Computed values

crystal; space group; theory; remark; ratio of the largest to the smallest principal lattice thermal conductivity at 300 K in r2SCAN with a Hubbard U correction; smallest principal value of the r2SCAN+U lattice thermal conductivity tensor at 300 K [W/mK]; directionally averaged κ_L at 300 K (BTE, r2SCAN+U) [W/mK]
Ba₂SrCoV₂F₁₄; C2/c; Boltzmann equation in r2SCAN+U; without scattering by spins; 1.25; 0.90; 1.03